| Crystal | Space group | Case | Functional | Result |
|---|---|---|---|---|
| Ti-Pt-Al compound Ti<sub>5</sub>Pt<sub>6</sub>Al | Cmmm | - | r²SCAN | E above hull 28 meV per atom; cohesive energy (E<sub>coh</sub>) 6.09 eV per atom; DOS(E<sub>F</sub>) 0.56 per eV per atom; Sommerfeld constant without mass enhancement 15.8 mJ/(mol K²); calculated density 13.05 g cm⁻³; heat of formation with spin-orbit effects included -0.983 eV per atom |
| Co-Pt compound CoPt<sub>8</sub> | I4/mmm | - | r²SCAN | E above hull 0.0 meV per atom; cohesive energy (E<sub>coh</sub>) 5.65 eV per atom; DOS(E<sub>F</sub>) 1.05 per eV per atom; Sommerfeld constant without mass enhancement 22.32 mJ/(mol K²); calculated density 20 g cm⁻³; heat of formation with spin-orbit effects included -0.072 eV per atom |
| Ru<sub>2</sub>AlSi (ruthenium aluminum silicide) | P4/mmm | (1 1 0)-oriented surface, d<sub>slab</sub> = 4.1 Å | PBEsol+DMFT | Sommerfeld parameter γ 10.560 mJ/(mol K²) |
| Mg<sub>3</sub>CdTe<sub>4</sub> (magnesium cadmium telluride) | P-43m | - | r2SCAN+rVV10 | phonon entropy S<sub>ph</sub>(50 K) 62.4 J/(mol K); phonon entropy S<sub>ph</sub>(100 K) 137.6 J/(mol K); phonon entropy S<sub>ph</sub>(200 K) 248.8 J/(mol K); phonon entropy S<sub>ph</sub>(298 K) 322.4 J/(mol K); phonon entropy S<sub>ph</sub>(600 K) 457.6 J/(mol K); phonon entropy S<sub>ph</sub>(1000 K) 558.4 J/(mol K) |